TiIr2Al (Fm-3m) / HSE06 / unit-cell volume (16 atoms) 226.9 Å³ / volume per atom 14.18 Å³
IrO5Ti2 (C2/m) / MACE-MPA-0 (machine-learned potential) / unit-cell volume (32 atoms) 374.2 Å³
LaSb2SrZn2 (P-3m1) / vdW-DF-cx / unit-cell volume 159.3 Å³ / number of formula units Z 1
CsRbSn2O3 (R-3m) / HSE06 / unit-cell volume (hexagonal axes) 535.1 Å³ / number of atoms in the cell 21
Al7Co2Ga3Zr2 (Cmm2) / r²SCAN / unit-cell volume 443.2 Å³ / number of formula units Z 2 / volume per atom 15.83 Å³
Al3AuLa (I4mm) / r²SCAN / unit-cell volume (10 atoms) 208.5 Å³
Co3GeIrSi3 (R3) / PET-OMat-S (machine-learned potential) / unit-cell volume (hexagonal axes, 24 atoms) 288.1 Å³
rock-salt InN (Fm-3m) / GGA-PBEsol / unit-cell volume (8 atoms) 99.93 Å³
BeCs2GeTe4 (Fddd) / r2SCAN+rVV10 / unit-cell volume 2469 Å³ / number of formula units Z 8
CaCrInSe4 (Imma) / r²SCAN / unit-cell volume 736.7 Å³ / number of formula units Z 4 / volume per atom 26.31 Å³
AgMgPd (P6_3/mmc) / r²SCAN / unit-cell volume 98.64 Å³ / number of atoms in the cell 6
PdCuC (P3m1) / r²SCAN / unit-cell volume (3 atoms) 34.26 Å³
Al6As5Sb (Cm) / PET-MAD-S 1.6 (machine-learned potential) / unit-cell volume (24 atoms) 592.5 Å³
Al2AuCuS4 (I-4) / PBEsol+U / unit-cell volume (16 atoms) 307.4 Å³ / volume per atom 19.21 Å³
HfMg3Pd4 (Im-3m) / GGA-PBEsol / unit-cell volume (Z = 2) 259.0 Å³
MnFeO3 (P-1) / r2SCAN+U / unit-cell volume 102.1 Å³ / number of atoms in the cell 10
Ac2TiGe2O9 (I222) / r²SCAN / unit-cell volume (56 atoms) 753.8 Å³
B2Ba3Nb3O12 (P-62m) / r²SCAN / unit-cell volume 278.4 Å³ / number of formula units Z 1
L12 AlCu3 (Pm-3m) / EAM (force field) / unit-cell volume 47.93 Å³ / number of atoms in the cell 4
As2CIn3Zr6 (Cm) / optPBE-vdW / unit-cell volume 521.2 Å³ / number of atoms in the cell 24
AgAsO2 (C2) / SevenNet-l3i5+D3(BJ) (machine-learned potential) / unit-cell volume 259.8 Å³ / number of formula units Z 4
O2Si (C222_1) / r²SCAN / unit-cell volume (24 atoms) 357.1 Å³ / volume per atom 14.88 Å³
MgSe4Zn3 (P-43m) / r2SCAN+rVV10 / unit-cell volume 186.5 Å³ / number of formula units Z 1 / volume per atom 23.31 Å³
HgMg2S4Zn (P3m1) / HISS / unit-cell volume 179.7 Å³ / number of formula units Z 1